Within HSE06 + SOC, CB electrons in BaAg2GeTe3S (space group #1) is found to have a highest power factor normalised by the relaxation time at 300 K with a Seebeck coefficient of magnitude no less than 100 microvolts per K of 2.5 ×10¹⁰ W/(m K² s), a highest power factor normalised by the relaxation time at 600 K with a Seebeck coefficient of magnitude no less than 100 microvolts per K of 6.8 ×10¹⁰ W/(m K² s) and a highest power factor normalised by the relaxation time at 900 K with a Seebeck coefficient of magnitude no less than 100 microvolts per K of 16 ×10¹⁰ W/(m K² s). Within HSE06 + SOC, valence-band holes in NaMgSb (space group #129) is found to have a peak relaxation-time-normalized power factor at 300 K of 12 ×10¹⁰ W/(m K² s), a peak relaxation-time-normalized power factor at 600 K of 37 ×10¹⁰ W/(m K² s) and a peak relaxation-time-normalized power factor at 900 K of 61 ×10¹⁰ W/(m K² s). CB electrons in In2TeSe2 (space group #12) was studied in HSE06 + SOC, where its highest power factor normalised by the relaxation time at 300 K with a Seebeck coefficient of magnitude no less than 100 microvolts per K equals 7.3 ×10¹⁰ W/(m K² s). Within HSE06, CB electrons in HoAgTe2 (space group #113) is found to have a peak relaxation-time-normalized power factor at 300 K of 11 ×10¹⁰ W/(m K² s), a peak relaxation-time-normalized power factor at 600 K of 38 ×10¹⁰ W/(m K² s) and a peak relaxation-time-normalized power factor at 900 K of 70 ×10¹⁰ W/(m K² s).